formula	symmetry	functional	result
CaCu6Sn6	Immm, orthorhombic	DFT (r2SCAN)	density of states at the Fermi energy including spin-orbit interaction 0.30 per eV per atom
HfPt4Zn2In	P4/mmm	DFT (r2SCAN)	density of states at the Fermi energy including spin-orbit interaction 0.26 per eV per atom
AuFrTl2	Cmcm, orthorhombic	DFT (r2SCAN)	density of states at the Fermi energy including spin-orbit interaction 0.71 per eV per atom
HfAg2Zn9	R-3m	DFT (r2SCAN)	density of states at the Fermi energy including spin-orbit interaction 0.29 per eV per atom
Au3Ba6P	P21/c, monoclinic	DFT (r2SCAN)	density of states at the Fermi energy including spin-orbit interaction 0.68 per eV per atom
Cs4F12Hg3K	Im-3m, cubic	DFT (r2SCAN)	density of states at the Fermi energy including spin-orbit interaction 0.31 per eV per atom
Ac2NaO6Pt	P21/c, monoclinic	DFT (r2SCAN)	density of states at the Fermi energy including spin-orbit interaction 0.38 per eV per atom
La6Pt4Bi	Cmcm	DFT (r2SCAN)	density of states at the Fermi energy including spin-orbit interaction 0.57 per eV per atom
HgSe4Y5	I4/m, tetragonal	r2SCAN+rVV10	density of states at the Fermi energy including spin-orbit interaction 0.30 per eV per atom
AsHgSb	R3m, rhombohedral	r2SCAN+rVV10	density of states at the Fermi energy including spin-orbit interaction 0.18 per eV per atom
C4ScTaZr2	P2/m, monoclinic	DFT (r2SCAN)	density of states at the Fermi energy including spin-orbit interaction 0.14 per eV per atom; cohesive energy E_c including the spin-orbit interaction 7.53 eV/atom
MnPdPt2	P4/mmm, tetragonal	DFT (r2SCAN)	density of states at the Fermi energy including spin-orbit interaction 0.64 per eV per atom
Fe14RuIr	Cmmm	DFT (r2SCAN)	density of states at the Fermi energy including spin-orbit interaction 0.67 per eV per atom; cohesive energy E_c including the spin-orbit interaction 4.85 eV/atom
AuS2Se3Y6	C2/m, monoclinic	DFT (r2SCAN)	density of states at the Fermi energy including spin-orbit interaction 0.30 per eV per atom
Au4CaSr	P6/mmm, hexagonal	DFT (r2SCAN)	density of states at the Fermi energy including spin-orbit interaction 0.31 per eV per atom
Pt4Sc2Si3	Cmce, orthorhombic	DFT (r2SCAN)	density of states at the Fermi energy including spin-orbit interaction 0.32 per eV per atom; cohesive energy E_c including the spin-orbit interaction 5.80 eV/atom
Au4MnPd7	P-1, triclinic	DFT (r2SCAN)	density of states at the Fermi energy including spin-orbit interaction 0.48 per eV per atom
CrPd2Pt8	C2/m, monoclinic	DFT (r2SCAN)	density of states at the Fermi energy including spin-orbit interaction 1.28 per eV per atom
Ir7Mn	Fm-3m, cubic	DFT (r2SCAN)	density of states at the Fermi energy including spin-orbit interaction 0.78 per eV per atom; cohesive energy E_c including the spin-orbit interaction 6.15 eV/atom
CoSeI	Pmmn	r2SCAN+rVV10	density of states at the Fermi energy including spin-orbit interaction 0.30 per eV per atom
Ba2MgSn6	P-3m1, trigonal	DFT (r2SCAN)	density of states at the Fermi energy including spin-orbit interaction 0.40 per eV per atom
HfP2Y	R-3m, rhombohedral	DFT (r2SCAN)	density of states at the Fermi energy including spin-orbit interaction 0.35 per eV per atom; cohesive energy E_c including the spin-orbit interaction 5.86 eV/atom
Ga2SnZr5	I4/mcm, tetragonal	DFT (r2SCAN)	density of states at the Fermi energy including spin-orbit interaction 0.69 per eV per atom
Al3Pt2Sr2	C2/m, monoclinic	DFT (r2SCAN)	density of states at the Fermi energy including spin-orbit interaction 0.38 per eV per atom
Au2BaBiIn	I-4m2, tetragonal	r2SCAN+rVV10	density of states at the Fermi energy including spin-orbit interaction 0.46 per eV per atom
Ge2Pt5	C2/c, monoclinic	DFT (r2SCAN)	density of states at the Fermi energy including spin-orbit interaction 0.40 per eV per atom
sigma-phase Nb2Pt	-	DFT (r2SCAN)	density of states at the Fermi energy including spin-orbit interaction 0.90 per eV per atom; cohesive energy E_c including the spin-orbit interaction 6.49 eV/atom
HfTa4Fe5	P4/mmm	DFT (r2SCAN)	density of states at the Fermi energy including spin-orbit interaction 0.58 per eV per atom; cohesive energy E_c including the spin-orbit interaction 5.99 eV/atom
NbTe3	Cmcm, orthorhombic	r2SCAN+rVV10	density of states at the Fermi energy including spin-orbit interaction 0.42 per eV per atom
La2AuAs	Cmcm	r2SCAN+rVV10	density of states at the Fermi energy including spin-orbit interaction 0.59 per eV per atom
CdLuSn	I4/mmm, tetragonal	DFT (r2SCAN)	density of states at the Fermi energy including spin-orbit interaction 0.26 per eV per atom
Ir2La2Ni	Immm, orthorhombic	DFT (r2SCAN)	density of states at the Fermi energy including spin-orbit interaction 0.43 per eV per atom; cohesive energy E_c including the spin-orbit interaction 5.62 eV/atom